First-principles data

Calculations on PbHgSSe [Pmm2] with DFT-PBE yield a volume of the unit cell (Z = 1) of 112.9 Å³.
Calculations on IrPdGe [P4/nmm] with DFT-PBEsol yield a cell volume (6 atoms) of 92.48 Å³.
With DFT-PBEsol, we obtain for K$_{2}$VH$_{7}$ [P3m1] a cell volume (Z = 1) of 144.0 Å³.
Calculations on Ba$_{4}$Zr$_{4}$O$_{11}$ [Amm2] with MACE-MPA-0 (machine-learned potential) (remark: doubtful) yield a cell volume (38 atoms) of 614.9 Å³ and a volume per atom of 16.18 Å³.